Computed values

formula  space group  theory  result
Ba2CrSbO6  R3m, #160  DFT (r2SCAN)  volume of the unit cell (hexagonal axes, 60 atoms) 832.2 Å³
LaYO2Se  I4mm, #107  DFT (r2SCAN)  volume of the unit cell 191.6 Å³; number of formula units Z 2; volume per atom 19.16 Å³